Calculated properties

With PBEsol+DMFT, we obtain for MoCoAl2 [#123] (remark: not the ground state) an electronic specific heat coefficient of 12.176 mJ/(mol K²).

Calculations on Au2Ni2TeO6 [C2/m] (on the lattice of Ag2Ni2TeO6) with PBEsol+DMFT yield an electronic specific heat coefficient of 25.53 mJ/(mol K²).

With PBEsol+DMFT, we obtain for Fe2CoNiB4 [#6] (ordered, space group Amm2) an electronic specific heat coefficient of 43.368 mJ/(mol K²).

Calculations on ZrCoGa2 [#63] with PBEsol+DMFT yield an electronic specific heat coefficient of 5.096 mJ/(mol K²).

Calculations on the (100) facet of PtPd6Ag2 [#12] (film thickness 4.1 Å) with PBEsol+DMFT yield an electronic specific heat coefficient of 37.008 mJ/(mol K²).

With PBEsol+DMFT, we obtain for the (001) facet of FeRhS4 [#14] (film thickness 11.0 Å) an electronic specific heat coefficient of 21.576 mJ/(mol K²).

With PBEsol+DMFT, we obtain for a thin (010)-oriented layer of RuCuO4 (film thickness ca. 9 Å, Miller indices {100} referred to the underlying tetragonal lattice) an electronic specific heat coefficient of 12.924 mJ/(mol K²).

With PBEsol+DMFT, we obtain for Ti3PtAu2 [#123] an electronic specific heat coefficient of 31.584 mJ/(mol K²).

Calculations on TiPtSi2 [#31] with PBEsol+DMFT yield an electronic specific heat coefficient of 3.448 mJ/(mol K²).

Calculations on ScHfMo4 [#216] with PBEsol+DMFT yield an electronic specific heat coefficient of 11.928 mJ/(mol K²).

Calculations on Mg5RhAg [#123] with PBEsol+DMFT yield an electronic specific heat coefficient of 6.216 mJ/(mol K²).

Calculations on Fe2TlSe3 [Cmcm] (on the lattice of Fe2TlS3) with PBEsol+DMFT yield an electronic specific heat coefficient of 15.672 mJ/(mol K²).

With PBEsol+DMFT, we obtain for the (10-11) facet of Rh2Ni3 [#166] (film thickness 4.5 Å) an electronic specific heat coefficient of 61.70 mJ/(mol K²).

Calculations on MoPt [P21/m] with PBEsol+DMFT yield an electronic specific heat coefficient of 4.684 mJ/(mol K²).

Calculations on PtRh4Au4 [#139] with PBEsol+DMFT yield an electronic specific heat coefficient of 57.348 mJ/(mol K²).

Calculations on V4AgAuS8 [#8] with PBEsol+DMFT yield an electronic specific heat coefficient of 37.23 mJ/(mol K²).